DFT results

r2SCAN meta-GGA gives SrIrAl (P4/nmm) an average Bader volume per Sr atom of 20.8 Å3, an average Bader volume per Ir atom of 40.1 Å3 and an average Bader volume per Al atom of 7.0 Å3.

r2SCAN meta-GGA predicts that tetragonal Zr2RuIn (P4/mmm) (at 4 GPa) has a lowest optical-branch frequency at the BZ center (negative for an imaginary mode) of 85.38 cm⁻¹.

rVV10 predicts that trigonal ordered GaTe0.75Se0.25 (P3m1) (under +2.25% shear between [0001] and [11-20]) has a lowest optical-branch frequency at the BZ center (negative for an imaginary mode) of 16.10 cm⁻¹.

r2SCAN+rVV10 gives monoclinic RuTe8Cl2 (C2/c) an average electron effective mass of 0.57 m0.

r2SCAN meta-GGA gives Co3InSnS2 (R-3m) (remark: without LO-TO splitting) a highest phonon wavenumber at q = 0 (without LO–TO splitting) of 425 cm⁻¹.

r2SCAN+rVV10 gives monoclinic Nb2PtS6 (C2/m) a N(E_F) including spin-orbit coupling of 0.13 per eV per atom and a cohesive energy with SOC of 5.12 eV per atom.

r2SCAN+rVV10 gives orthorhombic Y6BiP4 (Cmcm) (remark: metallic, and in good metals electrons carry most of the heat) a B/G of 1.65, a speed of sound (longitudinal) of 5.21 km s⁻¹, a transverse sound velocity of 3.02 km s⁻¹, an average sound velocity of 3.35 km s⁻¹, a Debye temperature (Θ_D) of 341 K and an amorphous limit of the lattice thermal conductivity of 0.73 W/(m·K).

r2SCAN meta-GGA gives orthorhombic BPS4 (I222) a refractive index for light polarized along the a axis of 2.405, a n_b of 1.891 and a refractive index for polarisation parallel to the c-axis of 1.961.

r2SCAN meta-GGA gives a Cu substitutional on Zn (Cu_Zn) in orthorhombic Cd2ZnSSe2 (Cmc21) (site fraction 1/6) a lattice parameter a of 12.50 angstrom, a cell length b of 7.181 angstrom, a c-axis lattice parameter of 6.757 angstrom, an average of the 4 shortest interatomic distances from the doping site of 2.360 angstrom and a relative change in volume per atom of -0.526 %.

r2SCAN meta-GGA predicts that Ba5Pt2Ag (I4/mcm) has an ε′(633 nm) of -2.3 and an imaginary part of the dielectric function at 633 nm of 8.6.

r2SCAN with HSE06 band edges gives a C substitutional on Si (C_Si) in beta-Si3N4 (at the chemical potential limit most favorable to the defect) a formation energy with the Fermi level at midgap of 4.34 eV.

r2SCAN+rVV10 predicts that a film of trigonal SrMg2Sb2(10-11) on scheelite-type HfGeO4(103) has an interfacial work of separation of 2.16 J m-2, a minimum distance across the interface d_min of 1.96 angstrom and an interface dipole (ID) of -2.12 eV.

r2SCAN meta-GGA predicts that orthorhombic ZrGe2 (Cmcm) (evaluated at temperature T = 300 K) has a median v_g of heat-carrying phonons along the κ_max direction of 1.9 km s⁻¹ and a median phonon lifetime (heat-carrying modes, κ_max direction) of 9.3 ps.

r2SCAN+rVV10 gives Cs2LiScCl6 (Fm-3m) a ΔE_f of -2.47 eV per atom.

DFT-LDA gives 1T-HfSe2 (P-3m1) a lowest optical-branch frequency at the BZ center (negative for an imaginary mode) of 101.9 cm⁻¹.

r2SCAN meta-GGA predicts that alpha-Sm2S3 has a bulk modulus B_0 of 83 GPa.